DFT results

According to r2SCAN+rVV10, cubic Sr2AlAsO6 [Fm-3m] has a volume of the conventional unit cell of 425.6 Å³, a number of atoms in the cell of 40 and a volume per atom of 10.64 Å³.
At the MACE-MPA-0 (machine-learned potential) level, rhombohedral scandium tellurate (Sc2TeO6) [R-3] shows a cell volume (hexagonal axes) of 408.8 Å³, a number of formula units Z of 3 and a volume per atom of 15.14 Å³.
At the DFT (PBEsol) level, orthorhombic BaCaTi2O6 [Imm2] shows a unit cell volume of 245.0 Å³ and a number of atoms in the cell of 20.
According to r2SCAN meta-GGA, BaAl2 [P4/nmm] has a unit cell volume (6 atoms) of 175.8 Å³ and a volume per atom of 29.30 Å³.
According to r2SCAN+rVV10, tetragonal K4HfTe4 [P4_2/nmc] has a volume of the unit cell (18 atoms) of 739.3 Å³.
According to DFT (PBEsol), β-tin nitride [P6_3/m] has a conventional cell volume (Z = 2) of 232.1 Å³.
According to r2SCAN meta-GGA, orthorhombic dimanganese arsenide (Mn2As) [Pnma] has a volume of the conventional unit cell of 184.0 Å³, a number of formula units Z of 4 and a volume per atom of 15.33 Å³.
At the PET-MAD-S 1.6 (machine-learned potential) level, tetragonal Hg3CdS2Te2 [P4/mmm] shows a unit cell volume of 199.9 Å³ and a number of formula units Z of 1.
According to r2SCAN meta-GGA, tetragonal BaVN2 [P4/nmm] has a volume of the unit cell of 121.4 Å³ and a number of formula units Z of 2.
According to DFT (PBEsol), tetragonal PbSi6C [P-42m] has a unit cell volume of 150.0 Å³ and a number of formula units Z of 1.
At the MACE-MPA-0 (machine-learned potential) level, Cr3FeSi4 [R3] shows a volume of the conventional unit cell (hexagonal axes, Z = 3) of 293.0 Å³.
At the r2SCAN meta-GGA level, rhombohedral Na2MgIn2S5 [R3m] shows a volume of the unit cell (hexagonal axes, Z = 6) of 1236 Å³.
At the DFT (PBE) level, orthorhombic WHfO4 [Cmmm] shows a unit cell volume (Z = 2) of 146.1 Å³.
At the DFT (PBEsol) level, In7P2AsSb4 [R3m] shows a cell volume V (hexagonal axes, Z = 3) of 1301 Å³.
According to HSE06 hybrid DFT, orthorhombic YBC [Cmcm] has a cell volume of 154.6 Å³ and a number of formula units Z of 4.
According to DFT (PBEsol), C15 ZrFe2 has a unit cell volume (Z = 8) of 331.1 Å³.
At the r2SCAN meta-GGA level, K3Sr3P2Sb [P-62m] shows a cell volume of 296.9 Å³, a number of atoms in the cell of 9 and a volume per atom of 32.98 Å³.
At the r2SCAN meta-GGA level, orthorhombic Zn2GeAs4 [Pnma] shows a unit cell volume (Z = 4) of 607.6 Å³.
According to vdW-DF3-opt1, orthorhombic MgPbS2 [Pmc2_1] has a cell volume V of 215.1 Å³ and a number of formula units Z of 2.
At the GFN1-xTB (tight binding) level, trigonal SiGe [P3m1] shows a unit cell volume of 184.6 Å³, a number of formula units Z of 4 and a volume per atom of 23.07 Å³.
At the PET-OMat-S (machine-learned potential) level, Ti6CN5 [P-6m2] shows a unit-cell volume (12 atoms) of 120.0 Å³ and a volume per atom of 10.00 Å³.
According to DFT (PBEsol), hexagonal TaPbSe2 [P-6m2] has a volume of the unit cell (4 atoms) of 94.65 Å³.
At the BEEF-vdW level, trigonal LaSc5N6 [P-3m1] shows a cell volume of 151.2 Å³ and a number of formula units Z of 1.
At the SevenNet-l3i5 (machine-learned potential) level, tetragonal PtPd3Si4 [P4mm] shows a unit-cell volume (8 atoms) of 117.2 Å³.
At the r2SCAN meta-GGA level, cubic Ca3GdBi3 [P2_13] shows a unit cell volume of 886.5 Å³ and a number of atoms in the cell of 28.
According to HSE06 hybrid DFT, orthorhombic Cd4ZnSe2Te3 [Imm2] has a volume of the unit cell of 628.6 Å³ and a number of formula units Z of 2.
At the SevenNet-l3i5 (machine-learned potential) level, tetragonal LiZn2GaS4 [I-42m] shows a volume of the conventional unit cell of 323.5 Å³ and a number of atoms in the cell of 16.
At the MS-PBEl level, trigonal Hf4Al2CB [P-3m1] shows a volume of the unit cell (Z = 1) of 137.5 Å³.
According to Stillinger-Weber (force field), monoclinic Cd2HgSe2Te [Cm] has a unit cell volume of 357.1 Å³ and a number of atoms in the cell of 12.
At the r2SCAN meta-GGA level, tetragonal Sr2TeF2 [I4/mmm] shows a volume of the conventional unit cell (Z = 2) of 228.2 Å³ and a volume per atom of 22.82 Å³.
At the DFT (PBE) level, orthorhombic PdNiGe2 [Pmn2_1] shows a volume of the unit cell (Z = 2) of 122.0 Å³.
At the r2SCAN+rVV10 level, orthorhombic RbK2RhCl6 [Pmmn] shows a unit-cell volume (Z = 2) of 618.8 Å³.